Simulation summary

- barium titanium sulfide (BaTiS3) (R-3c): DFT-LDA volume of the conventional unit cell (hexagonal axes) 631.7 Å³, number of atoms in the cell 30
- ordered PbZr0.5Hf0.5O3 (P4/mmm): SevenNet-l3i5 (machine-learned potential) unit cell volume 146.3 Å³, number of atoms in the cell 10, volume per atom 14.63 Å³
- Li3Cu2 (Fmmm): GGA-PBEsol cell volume V 287.8 Å³, number of atoms in the cell 20
- Pb4Mg2Ge2SeS7 (Fmm2): HSE cell volume V 1475 Å³, number of formula units Z 4
- Cu2SbS4 (P-3m1): GGA-PBEsol conventional cell volume 135.4 Å³, number of formula units Z 1, volume per atom 19.34 Å³
- Ca4PBiBr2 (P2/m): MS-B86bl unit cell volume (Z = 1) 254.0 Å³
- NiCu5 (P2/m): GGA-PBE conventional cell volume (Z = 1) 70.52 Å³
- Cu3S2Se (R3m): GGA-PBEsol unit cell volume (hexagonal axes) 318.6 Å³, number of formula units Z 3, volume per atom 17.70 Å³
- Rh3AuZn2 (P4/mmm): r2SCAN+SOC cell volume 84.60 Å³, number of formula units Z 1
- Sm4GaSbS9 (Aea2): LAK volume of the conventional unit cell 2879 Å³, number of atoms in the cell 120
- tin monoxide (SnO) (P-62m): r²SCAN volume of the conventional unit cell 100.3 Å³, number of atoms in the cell 6
- β-tin-type InSb (I-4m2): PET-OMAD-S (machine-learned potential) volume of the conventional unit cell (Z = 2) 106.8 Å³